Computed values

Formula, Symmetry, Case, Method, Remark, Result
K2Cu(CO3)2, "Fdd2, #43", -, r2SCAN+rVV10, -, "largest local moment 0.66 μB; magnetic polarization J 0.08 T; lowest energy among non-FM spin configurations, referenced to FM 1 meV per magnetic atom"
SrMgP2O7, "P2_1/c, #14", -, r²SCAN, without LO-TO splitting, highest phonon wavenumber at q = 0 (without LO–TO splitting) 1192 cm^-1
SiH3Br, Cmc21, -, HSE06+D3, without LO-TO splitting, highest phonon wavenumber at q = 0 (without LO–TO splitting) 2290 cm^-1
Ag0.25Cu1.75CdSiS4, "Pmn2_1, #31", random alloy, r²SCAN, -, mixing enthalpy 4.7 meV per atom; symmetric Margules parameter W 0.173 eV per shared site; crystallographic density Dx 4.34 g cm⁻³; volume expansion relative to Vegard's rule -0.1 %
C6H5IO, "P2_1/c, #14", -, r2SCAN+rVV10, -, "density of states effective mass for electrons 1.4 mₑ; conduction-band effective DOS at 300 K 4.3e+19 cm^-3; CB1–CB2 separation 0.13 eV; hole eff. mass 1.9 mₑ; m*_DOS,h 4.1 mₑ; 300 K effective density of valence-band states NV 2.1e+20 cm^-3"
alpha-LaS2, P21/c, -, r²SCAN, -, electronic dielectric constant 7.59; ionic contribution to the dielectric constant 11.4; optical refractive index 2.75; birefringence 0.284; R (below Eg) 0.218; electronic polarizability αe 11.5 Å³ per formula unit
MgCd3SeTe3, "P3m1, #156", "biaxial ε∥ = -1.2%, (0001) plane", HSEsol, -, calculated band gap 1.3 eV
CsSeS, "P-1, #2", -, r2SCAN+rVV10 shifted to the HSE06 gap, -, "n (λ = 589 nm, E at 29° to b) 1.86; refractive index n at 3° from [100] (λ = 589 nm) 2.13; principal index of refraction at λ = 589 nm with vibration direction 39° from c 2.78"
Mg2AlGe2P5, P21, -, HSE, -, calculated direct band gap 2.21 eV; calculated E_gap with SO coupling 2.10 eV
NbMo4, "R-3m, #166", lattice parameters set to VMo4 values, PET-OMat-S (machine-learned potential), -, lowest optical-branch frequency at the BZ center (negative for an imaginary mode) 216.5 cm^-1
h-BN, -, pair made of a nitrogen-on-boron antisite defect and a nitrogen-on-boron antisite defect, HSE, the host may rearrange around N_B–N_B(-1), (0/-) defect level above the top of the valence band 4.69 eV; (0/-) defect level below the bottom of the conduction band 0.86 eV
In0.0625Al0.9375As0.8125P0.1875/In0.5Al0.1875Ga0.3125P on AlAs(001), -, -, HSE06+SOC, -, Ec(In0.5Al0.1875Ga0.3125P) - Ec(In0.0625Al0.9375As0.8125P0.1875) 0.169 eV; Ev(In0.0625Al0.9375As0.8125P0.1875) - Ev(In0.5Al0.1875Ga0.3125P) 0.015 eV; calculated band gap Eg of In0.0625Al0.9375As0.8125P0.1875 1.967 eV; calculated band gap Eg of In0.5Al0.1875Ga0.3125P 2.151 eV
Cd3BeTe4, "P-43m, #215", electrons, r2SCAN+SOC, -, maximum S²σ/τ at 600 K for abs(S) ≥ 100 μV/K 3.8 ×10¹⁰ W/(m K² s)
BaCaAgBi, "F-43m, #216", -, r²SCAN, without LO-TO splitting, highest phonon wavenumber at q = 0 (without LO–TO splitting) 125 cm^-1
SrNi2V2O8, "R-3, #148", evaluated at temperature T = 300 K, r2SCAN+U, -, c-axis lattice thermal conductivity 1.3 W/(m K)
Cu2CdCl4, "P-42m, #111", -, r²SCAN, -, energy separation ΔE to the next valence band 0.00 eV
MoP(10-11) on a BPO4(100) substrate, -, -, r2SCAN+rVV10, -, shortest nearest-neighbour distance across the interface 2.38 Å; potential step due to the interface dipole 0.608 eV
La2C2O, C2/c, -, r²SCAN, -, Vzz at the La nucleus 21.3 ×10²¹ V/m²; asymmetry parameter of the electric field gradient at La 0.58; absolute value of the nuclear quadrupole coupling constant of lanthanum 106 MHz; highest nuclear quadrupole resonance frequency of lanthanum 21.9 MHz; Vzz at the C nucleus -4.83 ×10²¹ V/m²; asymmetry parameter of the electric field gradient at C 0.11
Zr6P2S, C2/m, -, r²SCAN, -, plasma energy 2.82 eV; rms band velocity at the Fermi level 2.88 ×10⁵ m/s; bulk resistivity × electron mean free path 18.9 ×10⁻¹⁶ Ω m²; minimum plasma frequency 2.53 eV; maximum Drude plasma frequency 3.11 eV; resistivity scaling figure of merit ρλ for the best axis 15.6 ×10⁻¹⁶ Ω m²
HfZr2Ru5B2, "P4/mbm, #127", -, r²SCAN, -, B 2p orbital occupancy per atom 2.4; barycentre of the filled part of the B 2p band referenced to the Fermi energy -3.91 eV
RhPt3In2, "Pmc2_1, #26", -, r²SCAN, -, E_f -0.4 eV per atom
Hf3RhCu2, Cmmm, -, r²SCAN, "metallic, and in good metals electrons carry most of the heat", "K/μ 3.32; longitudinal wave velocity 4.16 km/s; sound velocity vT (shear mode) 1.93 km/s; mean acoustic wave velocity 2.17 km/s; T_Debye 252 K; κL,min 0.68 W/(m K)"
SrIrPdGaSn, "P4/nmm, #129", "(001) facet, Sn termination above 2 Pd", r²SCAN, -, workfunction 4.3 eV
Rb2SiAs2, Ibam, -, r2SCAN+rVV10, -, band gap pressure coefficient 15.7 meV/GPa; calculated ∂Eg/∂(ln V) -0.36 eV; bulk modulus 23.0 GPa